TaRu4Al3 (P4/mmm), partner: MgO(001) by r2SCAN meta-GGA => work of adhesion to MgO(001) (r2SCAN) 2.10 J m-2, r2SCAN ratio of work of adhesion on MgO(001) to work of cohesion 0.37